Calculated properties

## Ga4BP5 [R3m]
PBEsol results
conventional cell volume (hexagonal axes): 551.0 Å³
number of formula units Z: 3

## ScPb2PS6 [Fm-3m]
PET-MAD-S 1.6 (machine-learned potential) results
conventional cell volume: 849.2 Å³
number of formula units Z: 4
volume per atom: 21.23 Å³